According to r²SCAN, Hf4Fe3Ir (P4/mmm) has a density of states within about 0.4 eV of the Fermi level of 0.571 states/eV per atom, a spin polarisation near the Fermi level of 21.01 %, a largest spin moment on one atom of 1.134 μB and an orbital moment of the most magnetic element of 0.019 μB.
At the PBEsol level, UIn3 intermetallic (#221) shows a transverse speed of sound in a polycrystal of 2.168 km/s and an elastic Debye temperature of 249.5 K. In experiments on it, the Debye temperature is 174 K (AuCu3 type, powder, 0 K, calorimetric, approximate, not corrected for antiferromagnetic contribution, low-temperature specific heat).
According to r²SCAN, Sr2RhPd3In4 intermetallic (#115) has a mean Bader charge (Sr) of 1.43 e, a mean Bader charge (Rh) of -0.85 e, a mean Bader charge (Pd) of -0.97 e and a mean Bader charge (In) of 0.22 e.
According to r²SCAN, MgTi4S8 (magnesium titanium sulfide) (#12) has a unscreened plasma energy of free electrons of 2.76 eV, a least unscreened plasma energy over polarisations of 0.87 eV, a lowest plasmon of 0.92 eV, a width of clear window above plasmon of 0.05 eV, a sunlight absorbed by an opaque piece of 66 % and a daylight through a 10 nm film of 55 %.
According to WC, MoAlC (molybdenum aluminum carbide) (#129) (at the lattice parameters of NbAlC) has a density of states within about 0.2 eV of the Fermi level of 0.501 states/eV per atom.
At the HSE06 level, orthorhombic lanthanum dititanate (#36) shows a theoretical band gap of 4.45 eV. Experiment gives La2Ti2O7 (P21) an optical gap of 4.0 eV.
According to r²SCAN, Ag2ScTi2S6 (silver scandium titanium sulfide) (#162) has a resistivity times mean free path along worst axis of 328 ×10⁻¹⁶ Ω m².
According to r2SCAN+rVV10, amorphous SiON (39 at.% Si, 26.8 at.% O and 34.1 at.% N) (remark: a learned potential made the glass) has a density of 2.87 g/cm³.